ZnInAl in Pm was studied in r2SCAN, where its volume-normalized absorption cross section of a small nanosphere in water (400–700 nm) equals 6.2 μm²/μm³ and its volume-normalized absorption cross section of a small nanosphere in water (700–1350 nm) equals 2.3 μm²/μm³.